Computed values

Calculations on Li on Mg's site in BaMg3(CO3)4 [R32] with r2SCAN with HSE06 band edges (remark: further charges may be stable) yield a transition level above valence band (0/-1) of 1.97 eV and a transition level below conduction band (0/-1) of 4.85 eV.
Calculations on TiVMn [Imma] with r2SCAN yield a field gradient Vzz (Ti) of 0.87 ×10²¹ V/m², a field gradient's asymmetry (Ti) of 0.65, a quadrupole coupling size (Ti) of 5.17 MHz, a highest NQR line (Ti) of 1.06 MHz, a field gradient Vzz (V) of 2.39 ×10²¹ V/m² and a field gradient's asymmetry (V) of 0.08.